Calculated properties

Within PET-OMat-S (machine-learned potential), MoRu in Pm-3m is found to have a formation energy of 0.34 eV/atom.

Fe7Ga in I4/mmm (+1.5% biaxial strain in the (110) plane) was studied in DFT-PBEsol, where its density of states within about 0.2 eV of the Fermi level equals 0.980 states/eV per atom, its spin polarisation near the Fermi level equals 0.64 %, its largest spin moment on one atom equals 2.351 μB, its energy relative to the unstrained cell equals 2.969 meV/atom and its mean in-plane stress, positive in tension equals 3.027 GPa.

A neutral H interstitial in Pd2S3 in Pmmn (30-atom cell) was studied in HSE06+D3(BJ), where its calculated widest gap near the Fermi level equals 0.919 eV and its calculated gap between filled and empty levels equals 0.000 eV.

Within optB86b-vdW, LaYPtGe in Amm2 is found to have a density of states within about 0.2 eV of the Fermi level of 0.535 states/eV per atom and a mean Fermi velocity of 3.085 10⁵ m/s.

Al in dilute solid solution in Sc3Mg2In in P-3m1 was studied in DFT-r2SCAN (remark: it replaces In; with a chemical potential of -1.24 eV for the replaced atom), where its heat of solution from its element equals -0.95 eV.

Within DFT-r2SCAN, HfZr2Sb2 in P4/mbm is found to have a plasma frequency of 2.39 eV, a rms Fermi velocity of 3.34 ×10⁵ m/s, a resistivity times mean free path of 31.9 ×10⁻¹⁶ Ω m², a lowest plasma frequency of 2.33 eV, a highest plasma frequency of 2.41 eV and a resistivity times mean free path along best axis of 30.0 ×10⁻¹⁶ Ω m².

Electrons in the conduction band of HfZr2Ni3PdAs4 in Pm was studied in r²SCAN + spin-orbit coupling (remark: The undoped crystal's own electrons and holes change the coefficient by 10 μV/K or more up to 10²¹ per cm³ at 300 K, up to 10²¹ at 600 K and up to 10²¹ at 900 K, and the second set's often at heavier doping and lower temperature too. Those values hang on the overlap, and on giving electrons and holes the same relaxation time. r2SCAN can close a real gap. HSE06 gives these bands no gap), where its Seebeck coefficient at 300 K (doping 1e+18 per cm³) equals -1 μV/K, its Seebeck coefficient at 300 K (doping 1e+19 per cm³) equals -1 μV/K, its Seebeck coefficient at 300 K (doping 1e+20 per cm³) equals -4 μV/K and its Seebeck coefficient at 300 K (doping 1e+21 per cm³) equals -30 μV/K.

Within DFT (LDA), hexagonal La2O2S in P-3m1 (remark: without LO-TO splitting) is found to have a highest zone-center phonon frequency of 416 cm-1.

Within r²SCAN + spin-orbit coupling, holes in BaAg2MgV2O8 in P-3 is found to have a Seebeck coefficient at 300 K (doping 1e+18 per cm³) of 804 μV/K, a Seebeck coefficient at 300 K (doping 1e+19 per cm³) of 606 μV/K, a Seebeck coefficient at 300 K (doping 1e+20 per cm³) of 407 μV/K and a Seebeck coefficient at 300 K (doping 1e+21 per cm³) of 208 μV/K.

SnPt3Te8 in P-3m1 was studied in r²SCAN+D3(BJ), where its lattice constant a equals 4.069 Å, its lattice constant c equals 21.87 Å, its density equals 9.134 g/cm³, its mean distance to the nearest neighbour equals 2.770 Å, its shortest distance from Te to its first shell of neighbours equals 2.696 Å and its longest distance from Te to its first shell of neighbours equals 3.468 Å.

Within DFT-r2SCAN, RhInBi in F-43m is found to have a wavelength (dip in reflectance) of 690 nm and a reflectance (dip in reflectance) of 54 %.

LiAg2VSe4 in I-42m was studied in r²SCAN+rVV10, where its hole mass (in the ab plane) equals 1.0 m_e and its hole mass (along c) equals 43 m_e.